{"formula": "Zr2NbPd9", "sg": "P4/mmm", "xc": "DFT-r2SCAN", "product of resistivity and electron mean free path along the least favourable axis [×10⁻¹⁶ Ω m²]": 40.7, "spin polarization of the current [%]": 25}
{"formula": "Mg4CuGa5", "sg": "I4", "xc": "DFT-r2SCAN", "product of resistivity and electron mean free path along the least favourable axis [×10⁻¹⁶ Ω m²]": 23.0}
{"formula": "Sr2PtAu", "sg": "Amm2", "xc": "DFT-r2SCAN", "product of resistivity and electron mean free path along the least favourable axis [×10⁻¹⁶ Ω m²]": 35.3}
{"formula": "Ba2AuHfTe5", "sg": "Cmc2_1", "xc": "r2SCAN+rVV10", "product of resistivity and electron mean free path along the least favourable axis [×10⁻¹⁶ Ω m²]": 808}
{"formula": "Sr2MgNi16", "sg": "R3m", "xc": "DFT-r2SCAN", "product of resistivity and electron mean free path along the least favourable axis [×10⁻¹⁶ Ω m²]": 19.7, "spin polarization of the current [%]": 69}
{"formula": "MgNiAl4", "sg": "Cmcm", "xc": "DFT-r2SCAN", "product of resistivity and electron mean free path along the least favourable axis [×10⁻¹⁶ Ω m²]": 21.1}
{"formula": "Cs3YTh2Te6", "sg": "C2/m", "xc": "r2SCAN+rVV10", "product of resistivity and electron mean free path along the least favourable axis [×10⁻¹⁶ Ω m²]": 125}
{"formula": "Ta4NiAl", "sg": "P4/mcc", "xc": "DFT-r2SCAN", "product of resistivity and electron mean free path along the least favourable axis [×10⁻¹⁶ Ω m²]": 28.3}
{"formula": "Ti3VFe8", "sg": "R3m", "xc": "DFT-r2SCAN", "product of resistivity and electron mean free path along the least favourable axis [×10⁻¹⁶ Ω m²]": 13.3, "spin polarization of the current [%]": 55}
{"formula": "La3Pd4Ga2", "sg": "C2/m", "xc": "DFT-r2SCAN", "product of resistivity and electron mean free path along the least favourable axis [×10⁻¹⁶ Ω m²]": 28.5}
{"formula": "TiAlSb", "sg": "I4/mmm", "xc": "DFT-r2SCAN", "product of resistivity and electron mean free path along the least favourable axis [×10⁻¹⁶ Ω m²]": 67.7}
{"formula": "LaZrIr", "sg": "P4/nmm", "xc": "DFT-r2SCAN", "product of resistivity and electron mean free path along the least favourable axis [×10⁻¹⁶ Ω m²]": 11.5}